{"formula": "triclinic C₁₂H₁₄Cl₂N₂O₈", "sg": "P-1, #2", "xc": "r²SCAN+SOC", "SOC-induced valence-band spin splitting [meV]": 0.00, "coefficient α of the SOC-induced valence-band spin splitting [eV Å]": 0.00, "magnitude of the conduction-band spin splitting [meV]": 0.00, "CB spin-splitting coefficient α [eV Å]": 0.00}
{"formula": "monoclinic SbP₂O₆F", "sg": "C2/c, #15", "xc": "r²SCAN+SOC", "SOC-induced valence-band spin splitting [meV]": 0.00, "coefficient α of the SOC-induced valence-band spin splitting [eV Å]": 0.00, "magnitude of the conduction-band spin splitting [meV]": 0.00, "CB spin-splitting coefficient α [eV Å]": 0.00}
{"formula": "monoclinic Rb₅I₃Br₂", "sg": "C2/m, #12", "xc": "r²SCAN+SOC", "SOC-induced valence-band spin splitting [meV]": 0.00, "coefficient α of the SOC-induced valence-band spin splitting [eV Å]": 0.00, "magnitude of the conduction-band spin splitting [meV]": 0.00, "CB spin-splitting coefficient α [eV Å]": 0.00}
{"formula": "C16H17AlBrNS", "sg": "P-1", "xc": "r²SCAN+SOC", "SOC-induced valence-band spin splitting [meV]": 0.00, "coefficient α of the SOC-induced valence-band spin splitting [eV Å]": 0.00, "magnitude of the conduction-band spin splitting [meV]": 0.00, "CB spin-splitting coefficient α [eV Å]": 0.00}
{"formula": "monoclinic LaHgO₂Br", "sg": "P2₁/m, #11", "xc": "r²SCAN+SOC", "SOC-induced valence-band spin splitting [meV]": 0.00, "coefficient α of the SOC-induced valence-band spin splitting [eV Å]": 0.00, "magnitude of the conduction-band spin splitting [meV]": 0.00, "CB spin-splitting coefficient α [eV Å]": 0.00}
{"formula": "tetragonal NaSbBr₂F₄", "sg": "P4₂/m, #84", "xc": "r²SCAN+SOC", "SOC-induced valence-band spin splitting [meV]": 0.00, "coefficient α of the SOC-induced valence-band spin splitting [eV Å]": 0.00, "magnitude of the conduction-band spin splitting [meV]": 0.00, "CB spin-splitting coefficient α [eV Å]": 0.00}
{"formula": "monoclinic CsYP₂O₇", "sg": "P2₁/c, #14", "xc": "r²SCAN+SOC", "SOC-induced valence-band spin splitting [meV]": 0.00, "coefficient α of the SOC-induced valence-band spin splitting [eV Å]": 0.00, "magnitude of the conduction-band spin splitting [meV]": 0.00, "CB spin-splitting coefficient α [eV Å]": 0.00}
{"formula": "monoclinic Mg₃In₂F₈ (magnesium indium fluoride)", "sg": "C2/m, #12", "xc": "r²SCAN+SOC", "SOC-induced valence-band spin splitting [meV]": 0.00, "coefficient α of the SOC-induced valence-band spin splitting [eV Å]": 0.00, "magnitude of the conduction-band spin splitting [meV]": 0.00, "CB spin-splitting coefficient α [eV Å]": 0.00}
{"formula": "orthorhombic CoPSe", "sg": "Pca2₁, #29", "xc": "r²SCAN+SOC", "SOC-induced valence-band spin splitting [meV]": 43, "magnitude of the conduction-band spin splitting [meV]": 10}
{"formula": "trigonal Ra₃HgTa₂O₉ (radium mercury tantalum oxide)", "sg": "P-3m1, #164", "xc": "r²SCAN+SOC", "SOC-induced valence-band spin splitting [meV]": 0.00, "coefficient α of the SOC-induced valence-band spin splitting [eV Å]": 0.00, "magnitude of the conduction-band spin splitting [meV]": 0.00, "CB spin-splitting coefficient α [eV Å]": 0.00}
{"formula": "tetragonal GaTiVO₆ (gallium titanium vanadium oxide)", "sg": "P4₂nm, #102", "xc": "r²SCAN+SOC", "SOC-induced valence-band spin splitting [meV]": 0.00, "magnitude of the conduction-band spin splitting [meV]": 0.00}
{"formula": "orthorhombic Cs₃RbOCl₂", "sg": "Immm, #71", "xc": "r²SCAN+SOC", "SOC-induced valence-band spin splitting [meV]": 0.00, "coefficient α of the SOC-induced valence-band spin splitting [eV Å]": 0.00, "magnitude of the conduction-band spin splitting [meV]": 0.00, "CB spin-splitting coefficient α [eV Å]": 0.00}
{"formula": "monoclinic RbCa(NH₂)₃", "sg": "C2/c, #15", "xc": "r²SCAN+SOC", "SOC-induced valence-band spin splitting [meV]": 0.00, "coefficient α of the SOC-induced valence-band spin splitting [eV Å]": 0.00, "magnitude of the conduction-band spin splitting [meV]": 0.00, "CB spin-splitting coefficient α [eV Å]": 0.00}
{"formula": "monoclinic ScGaO₃ (scandium gallium oxide)", "sg": "C2/c, #15", "xc": "r²SCAN+SOC", "SOC-induced valence-band spin splitting [meV]": 0.00, "coefficient α of the SOC-induced valence-band spin splitting [eV Å]": 0.00, "magnitude of the conduction-band spin splitting [meV]": 0.00, "CB spin-splitting coefficient α [eV Å]": 0.00}
{"formula": "orthorhombic C₂H₅O₅P", "sg": "P2₁2₁2₁, #19", "xc": "r²SCAN+SOC", "SOC-induced valence-band spin splitting [meV]": 1, "magnitude of the conduction-band spin splitting [meV]": 0.00}
{"formula": "monoclinic RbKHfS₃ (rubidium potassium hafnium sulfide)", "sg": "C2/c, #15", "xc": "r²SCAN+SOC", "SOC-induced valence-band spin splitting [meV]": 0.00, "coefficient α of the SOC-induced valence-band spin splitting [eV Å]": 0.00, "magnitude of the conduction-band spin splitting [meV]": 0.00, "CB spin-splitting coefficient α [eV Å]": 0.00}